Simulation summary

| Crystal | Space group | Theory | Result |
|---|---|---|---|
| rhombohedral ZrSe₂ | R-3m, No. 166 | r²SCAN+D3(BJ) | cell volume (hexagonal axes, Z = 9) 696.0 Å³ |
| cubic RbCs₂AsF₆ | Fm-3m, No. 225 | r2SCAN meta-GGA | cell volume 838.7 Å³; number of atoms in the cell 40 |
| rhombohedral Ir₃TaO₈ | R-3, No. 148 | rev-vdW-DF2 | cell volume (hexagonal axes, 36 atoms) 364.7 Å³ |
| trigonal Al₂Pt₂LaAg | P-3m1, No. 164 | r2SCAN meta-GGA | cell volume (Z = 1) 116.0 Å³ |
| trigonal LaLi₃As₂ | P-3m1, No. 164 | DFT (PBEsol) | cell volume 111.9 Å³; number of atoms in the cell 6; volume per atom 18.65 Å³ |
| tetragonal Ga₃Pt₁₂Ir | P4/mmm, No. 123 | SevenNet-0 (machine-learned potential) | cell volume (16 atoms) 246.0 Å³ |
| monoclinic ordered Sc₀.₈Al₀.₂N | C2/m, No. 12 | DFT (PBEsol) | cell volume (20 atoms) 213.2 Å³ |
| tetragonal LiRh₂Zr | P4/mmm, No. 123 | vdW-DF-cx | cell volume 59.28 Å³; number of formula units Z 1 |
| tetragonal PtLi₂F₆ | P4₂/mnm, No. 136 | r2SCAN meta-GGA | cell volume (Z = 2) 194.9 Å³ |
| orthorhombic As₂S₂Se | Pnnm, No. 58 | DFT (PBEsol) | cell volume (10 atoms) 218.6 Å³; volume per atom 21.86 Å³ |
| trigonal Cd₂BeSSe₂ | P3m1, No. 156 | r2SCAN meta-GGA | cell volume 116.3 Å³; number of atoms in the cell 6 |
| Sr3Mo2Se7 | I4/mmm | DFT (PBEsol) | cell volume 611.4 Å³; number of formula units Z 2 |
| rhombohedral ordered Hf₀.₄Zr₀.₆C | R-3m, No. 166 | r2SCAN meta-GGA | cell volume (hexagonal axes) 384.7 Å³; number of atoms in the cell 30 |
| simple cubic Bi | - | r2SCAN meta-GGA | cell volume (1 atom) 34.48 Å³ |
| rhombohedral BaCO₃ | R32, No. 155 | DFT (PBE) | cell volume (hexagonal axes) 270.0 Å³; number of formula units Z 3 |
| cubic MgCsF₃ | Pm-3m, No. 221 | PET-MAD-S 1.6+D3(BJ) (machine-learned potential) | cell volume (Z = 1) 72.80 Å³ |
| trigonal Ge₂Ga₂S₅ | P-3m1, No. 164 | rev-vdW-DF2 | cell volume 173.8 Å³; number of atoms in the cell 9 |
| hexagonal Nb₂Sc₃Si₃ | P6₃/mcm, No. 193 | DFT (PBEsol) | cell volume (Z = 2) 279.8 Å³ |
| cubic AuEr | Pm-3m, No. 221 | optB86b-vdW | cell volume 44.02 Å³; number of formula units Z 1; volume per atom 22.01 Å³ |
| orthorhombic Ge₄SiC₃ | Pmm2, No. 25 | r²SCAN+rVV10 | cell volume 139.3 Å³; number of formula units Z 1 |
| cubic AgCs₃F₄ | Pm-3m, No. 221 | r2SCAN meta-GGA | cell volume (8 atoms) 194.5 Å³ |
| orthorhombic WMoSi₄ | Cmmm, No. 65 | HSE06 hybrid DFT | cell volume 159.6 Å³; number of formula units Z 2 |
| cubic GeTe | F-43m, No. 216 | r²SCAN+rVV10 | cell volume 296.7 Å³; number of atoms in the cell 8; volume per atom 37.09 Å³ |
| cubic PtRa₄Se₃ | Pm-3m, No. 221 | r²SCAN+rVV10 | cell volume 304.8 Å³; number of formula units Z 1; volume per atom 38.10 Å³ |
| orthorhombic ZnSn₂O₃ | Pmn2₁, No. 31 | DFT-LDA | cell volume 209.2 Å³; number of formula units Z 2 |
| tetragonal Cs₂RbOCl | P4/mbm, No. 127 | r2SCAN meta-GGA | cell volume (10 atoms) 351.3 Å³; volume per atom 35.13 Å³ |
| tetragonal Cu₄Ni₂₀W₄CsTe₄ | P4/mmm, No. 123 | r²SCAN+rVV10 | cell volume 510.2 Å³; number of formula units Z 1; volume per atom 15.46 Å³ |
| monoclinic As₂O₃ | Cc, No. 9 | r²SCAN+D4 | cell volume (20 atoms) 322.0 Å³ |
| monoclinic Nb₂H | C2/m, No. 12 | N12 | cell volume 75.29 Å³; number of formula units Z 2 |
| monoclinic Cu₃AuCa₂ | Cm, No. 8 | r²SCAN+SOC | cell volume 229.1 Å³; number of atoms in the cell 12 |
| MgMn3N | Pm-3m | r2SCAN meta-GGA | cell volume 64.95 Å³; number of formula units Z 1 |
| hexagonal Sn₃Zr₅ | P6₃/mcm, No. 193 | r²SCANh | cell volume (Z = 2) 362.2 Å³ |